First-principles data

| compound | space group | method | result |
|---|---|---|---|
| Hf₂RbBr₉ | P2/c | r2SCAN+rVV10 | mean Bader basin volume (Rb) 30.5 Å³; mean Bader basin volume (Hf) 12.6 Å³; mean Bader basin volume (Br) 36.9 Å³ |
| Nb₂TiO₆ | C2 | r2SCAN+U | mean Bader basin volume (Ti) 7.9 Å³; mean Bader basin volume (Nb) 9.7 Å³; mean Bader basin volume (O) 12.4 Å³ |
| Er3Pt2Ga9 | Immm | DFT-r2SCAN | mean Bader basin volume (Er) 16.2 Å³; mean Bader basin volume (Pt) 23.1 Å³; mean Bader basin volume (Ga) 17.4 Å³ |
| RaSb₂F₁₂ | C2 | r2SCAN+rVV10 | mean Bader basin volume (Ra) 26.6 Å³; mean Bader basin volume (Sb) 8.3 Å³; mean Bader basin volume (F) 15.2 Å³ |
| V12WSi3 | Pmmm | DFT-r2SCAN | mean Bader basin volume (V) 11.3 Å³; mean Bader basin volume (W) 21.2 Å³; mean Bader basin volume (Si) 17.8 Å³ |
| Sn₆PdY₂ | Cmmm | DFT-r2SCAN | mean Bader basin volume (Y) 17.3 Å³; mean Bader basin volume (Pd) 20.6 Å³; mean Bader basin volume (Sn) 28.3 Å³ |
| Zn₂CuFe | R3̄m | DFT-r2SCAN | mean Bader basin volume (Fe) 12.7 Å³; mean Bader basin volume (Cu) 12.6 Å³; mean Bader basin volume (Zn) 12.6 Å³ |
| TaNiP2 | Pnma | DFT-r2SCAN | mean Bader basin volume (Ta) 12.5 Å³; mean Bader basin volume (Ni) 10.5 Å³; mean Bader basin volume (P) 15.8 Å³ |
| KNiGa₂(PO₄)₃·2H₂O | C2/c | r2SCAN+U | mean Bader basin volume (K) 22.2 Å³; mean Bader basin volume (Ni) 9.2 Å³; mean Bader basin volume (Ga) 7.7 Å³; mean Bader basin volume (H) 1.9 Å³; mean Bader basin volume (P) 2.8 Å³; mean Bader basin volume (O) 15.7 Å³ |
| LiCrPO₄F | P1̄ | r2SCAN+U | mean Bader basin volume (Li) 3.2 Å³; mean Bader basin volume (Cr) 7.5 Å³; mean Bader basin volume (P) 2.7 Å³; mean Bader basin volume (O) 14.7 Å³; mean Bader basin volume (F) 12.3 Å³ |
| CoNb₂B₂ | Immm | DFT-r2SCAN | mean Bader basin volume (Nb) 12.4 Å³; mean Bader basin volume (Co) 11.5 Å³; mean Bader basin volume (B) 9.6 Å³ |
| AuRuV | P4/nmm | DFT-r2SCAN | mean Bader basin volume (V) 9.9 Å³; mean Bader basin volume (Ru) 16.6 Å³; mean Bader basin volume (Au) 18.1 Å³ |